Task: estimate the PBE result for InGa2Sb3 (space group Cm) (remark: doubtful: it relaxed to a cell whose proportions differ from the given one's by over 8%).
Answer: cell volume V (Z = 2) 385.0 Å³

Q: What does r²SCAN give for cubic palladium disulfide?
A: The cell volume V (12 atoms) is 208.1 Å³.

Task: estimate the r²SCAN result for ZnAl (space group R-3m).
Answer: unit-cell volume (hexagonal axes, Z = 3) 91.56 Å³

Q: What does HSE03+SOC give for Hf$_{4}$Ni$_{3}$Zn (space group P4/mmm)?
A: The cell volume is 131.6 Å³, the number of formula units Z is 1 and the volume per atom is 16.45 Å³.